Formula	Symmetry	Functional	Remark	Result
Na2Sb3F11	C2/m	r2SCAN+rVV10	-	total spin moment 0.00 μB per formula unit
monoclinic (NH₄)₂(HSO₄)(H₂PO₄)	P2₁	r2SCAN+rVV10	-	magnetic moment 0.00 μB per formula unit
OsZn	P-6m2	r²SCAN	-	magnetic moment 0.00 μB per formula unit
monoclinic Li₂Sc₂W₃TeO₁₆	P2	r²SCAN	-	total spin moment 0.00 μB per formula unit
cubic intermetallic Pd₃Pb	Pm3̄m	r²SCAN	-	magnetic moment 0.00 μB per formula unit
hexagonal intermetallic Co₃Pd	P6̄m2	r²SCAN	-	net magnetic moment 5.82 μB per formula unit
Mn4Fe2PtNi3	P4mm	WC	another spin order may be lower	total spin moment 14.09 μB/formula unit
tetragonal La₅Os₂Si₂Sb₂O₃Br	P4mm	r2SCAN+rVV10	-	magnetic moment per formula unit 0.00 μB
monoclinic calcium silver fluoride (Ca₂Ag₃F₈)	C2/m	r²SCAN	-	magnetic moment 1.00 μB/formula unit
monoclinic molybdenum vanadium oxide (MoV₃O₈)	Cm	GGA-PBE	another spin order may be lower	magnetic moment 4.90 μB/formula unit
tetragonal lithium vanadium cobalt antimonide (LiV₃Co₄Sb₄)	I4̄2m	r²SCAN	-	magnetic moment 0.00 μB per formula unit
Ti2Zn	P63/mmc	GGA-PBEsol	the magnetic order is undecided	magnetic moment 0.00 μB per formula unit
orthorhombic intermetallic Mn₃Co₂NiPb₆	Cmmm	LDA	another spin order may be lower	magnetic moment per formula unit 6.20 μB
monoclinic LuMoO₄(OH)	P2₁/c	r²SCAN	-	net moment 0.00 μB/formula unit
NbMnGe	P-62m	GGA-PBEsol	-	total magnetic moment 0.38 μB/formula unit
rhombohedral Gd₂CSe	R3̄m	GGA-PBE	-	magnetic moment 0.00 μB/formula unit
orthorhombic calcium manganese oxide (CaMnO₃)	Pnma	LDA	-	total magnetic moment 0.00 μB/formula unit
O3-LiVO₂	-	r2SCAN0	in its own antiferromagnetic order	net magnetic moment 0.00 μB/formula unit
hexagonal CaReCN	P6₃mc	GGA-PBE	-	net magnetic moment 0.00 μB/formula unit
PdCuBr6	C2/m	LDA	-	net moment per formula unit 0.00 μB
rhombohedral intermetallic Mn₂Co₂Ga	R3̄m	r²SCAN	-	net moment 0.00 μB/formula unit
zinc-blende BePo	-	HSE	-	magnetic moment 0.00 μB per formula unit
tetragonal cesium iron iodide (CsFeI₄)	I4̄	r2SCAN+U+rVV10	-	total magnetic moment per formula unit 0.00 μB
trigonal CrTiSi₃C₅	P3m1	r2SCAN+SOC	another spin order may be lower	total magnetic moment 1.99 μB per formula unit